Simulation summary

optPBE-vdW gives Al2GaSb3 (No. 156) a unit cell volume of 365.3 Å³ and a number of atoms in the cell of 12. HSE06 gives Co8W2NbTa (No. 156) a conventional cell volume of 143.3 Å³, a number of formula units Z of 1 and a volume per atom of 11.95 Å³. r²SCAN predicts that Mo2Mn3Si (P63/mmc) has a conventional cell volume (Z = 2) of 155.5 Å³. PBEsol predicts that Bi2CdSrK2 (No. 115) has a unit cell volume (Z = 1) of 224.4 Å³. BLYP gives hafnium monosulfide (No. 109) a volume of the conventional unit cell of 144.6 Å³, a number of formula units Z of 4 and a volume per atom of 18.08 Å³. PBE predicts that ZnNd2BaO5 (No. 140) has a cell volume V (36 atoms) of 542.2 Å³. PET-OMAD-S (machine-learned potential) gives WTiSiGe (Pmm2) a cell volume of 119.4 Å³, a number of formula units Z of 2 and a volume per atom of 14.92 Å³. r²SCAN predicts that Mg3Y6O2N2H2Se6 (No. 2) has a cell volume (Z = 1) of 388.5 Å³. r²SCAN predicts that K2AuI (Fm-3m) has a volume of the conventional unit cell of 562.8 Å³, a number of formula units Z of 4 and a volume per atom of 35.17 Å³. optB88-vdW gives Cu2Ag2Ir3 (No. 107) a unit cell volume of 206.1 Å³ and a number of formula units Z of 2. r2SCAN+rVV10 predicts that Ca4SbI5 (No. 12) has a unit cell volume (Z = 2) of 756.4 Å³. r²SCAN predicts that AgTmKO2 (No. 143) has a unit cell volume of 1216 Å³ and a number of atoms in the cell of 75. r²SCAN predicts that Ti2ZrHfN4 (No. 119) has a cell volume V of 172.2 Å³, a number of formula units Z of 2 and a volume per atom of 10.77 Å³. PBEsol predicts that Al4SnCo7 (No. 164) has a cell volume of 143.8 Å³ and a number of atoms in the cell of 12. r²SCAN gives Pt5Cr (No. 189) a volume of the unit cell of 90.99 Å³ and a number of formula units Z of 1. r2SCAN+rVV10 predicts that ZnCuSr2 (No. 194) has a unit cell volume (Z = 2) of 258.0 Å³ and a volume per atom of 32.25 Å³. r²SCAN gives Pd5Ca2O12 (No. 2) a conventional cell volume of 248.5 Å³, a number of formula units Z of 1 and a volume per atom of 13.08 Å³. r2SCAN+D3(BJ) predicts that YHOSe (No. 11) has a volume of the conventional unit cell (8 atoms) of 132.2 Å³. PBEsol predicts that Fe4PbAs (P4mm) has a conventional cell volume of 88.33 Å³, a number of atoms in the cell of 6 and a volume per atom of 14.72 Å³. PBEsol gives Ni4SrO8 (No. 166) a unit cell volume (hexagonal axes, Z = 3) of 486.9 Å³. PBEsol predicts that rhodium has a cell volume (4 atoms) of 54.14 Å³. PBEsol gives Cu4PbSiS4Se2 (Cm) a conventional cell volume of 474.5 Å³, a number of formula units Z of 2 and a volume per atom of 19.77 Å³. r²SCAN predicts that Sn4AuSb2 (No. 12) has a cell volume V of 409.7 Å³ and a number of formula units Z of 2. r²SCAN predicts that In4V2Hf (No. 139) has a volume of the conventional unit cell (14 atoms) of 269.3 Å³. r²SCAN gives TaTmSr2O6 (No. 44) a conventional cell volume (20 atoms) of 284.4 Å³ and a volume per atom of 14.22 Å³. r²SCAN predicts that AuPd2CaSb (No. 129) has a volume of the unit cell (10 atoms) of 210.6 Å³. r²SCAN predicts that LuCoF5 (C2/c) has a cell volume of 396.8 Å³ and a number of atoms in the cell of 28. HSE06 gives Hg2Zn2BeTe5 (No. 1) a unit-cell volume (10 atoms) of 297.1 Å³. PBEsol predicts that SrZnSn3 (I4mm) has a volume of the conventional unit cell (10 atoms) of 269.9 Å³. PBE predicts that L10 CuNi has a cell volume V of 22.61 Å³ and a number of atoms in the cell of 2. PET-OMat-S (machine-learned potential) predicts that Mo2Fe (No. 164) has a volume of the unit cell of 43.67 Å³ and a number of formula units Z of 1. PET-OMat-S (machine-learned potential) gives Zn3SeTe2 (No. 21) a volume of the conventional unit cell of 297.2 Å³ and a number of atoms in the cell of 12.